DFT results

Crystal  Space group  Case  lab value  Theory  Remark  Calculated band gap [eV]
Sn2SeTe  Cm  +0.5% uniaxial strain along [100]  -  r2SCAN+rVV10  -  0.44
Co6GaAl5  Cmmm  -0.5% biaxial strain in the (001) plane  -  HSE  -  0.00
orthorhombic VMg₂As₃  Cmc2₁  -  -  r²SCAN  -  0.27
cubic MoCu₆O₈  Pm-3  uniaxial strain ε = -1.2% along [110]  -  GGA-PBEsol  -  0.00
orthorhombic Mo₃LiRbO₁₀  Pnma  -  -  HSE  -  4.20
monoclinic InHF₄  C2/c  -  -  HSE  -  6.65
SrMo0.75Ru0.25O3  P4/mmm  random alloy  -  HSE  -  0.00
monoclinic Zn₃Si₂GeP₆  C2  -  -  GGA-PBEsol  -  0.54
monoclinic Ge₂BiSbTe₆  Cm  -  -  LDA  -  0.00
hexagonal RuTiGe  P-62m  -  -  r²SCAN  -  0.00
hexagonal Fe₂BP₃O₁₂  P6₃/m  -  -  HSE  -  4.11
monoclinic ErCeRb₂Se₄  P2/m  -  -  HSE  4f levels left out  2.84
monoclinic MnCsTe₂  C2/m  -  -  HSE  -  0.34
tetragonal ZnCdMg₂Te₄  I-42m  (001)-plane biaxial strain: +2%  -  GGA-PBEsol  -  1.43
SrPbF6  R-3  +2.25% shear strain between [1-100] and [11-20]  -  HSE  -  6.08
tetragonal CrMo₂W  P4/mmm  -  -  HSE  -  0.00
C4H7I2NS2  Cc  -  -  HSE  -  3.19
monoclinic Fe₃PuB₄O₁₂  C2  -  -  HSE  -  2.23
rhombohedral Ta₃RuRb₂O₁₂  R-3m  -  -  r²SCAN  -  0.18
Ba2CdAs2  Pnma  -  -  r²SCAN  -  0.68
LiUO2(BO3)  P21/c  -  -  HSE  -  3.95
monoclinic ZnCr₃O₁₃P₃  P2₁/m  -  -  HSE  -  3.56
Ca2CdO3  P-3m1  on the lattice of Sr2CdO3  -  DD-RSH-CAM  -  3.95
monoclinic InFe₂O₄  C2/m  -  -  HSE  -  0.78
1T-ZrS2  P-3m1  on the r2SCAN+rVV10 structure  band gap = 1.68 eV (n-type)  CAM-B3LYP  -  4.34
hexagonal CuLa₃SiSe₇  P6₃  -  -  HSE  -  2.27
orthorhombic Ag₃SeF₂  Immm  -  -  r²SCAN  -  0.00
Mg5ZnO6  C2/m  -  -  HSE  -  5.51
Li2ZnS2  P3m1  -  -  r²SCAN  -  2.75
GdV₀.₅Ti₀.₅O₃  Pnma  disordered solid solution  -  HSE  -  1.09
tetragonal W₂Rb₃N₅  I4₁  -  -  an optimally tuned hybrid with spin-orbit coupling  -  3.37
triclinic Ni₄GdBa₃Cs₂₃F₄₈  P1  -  -  r2SCAN+U  -  1.32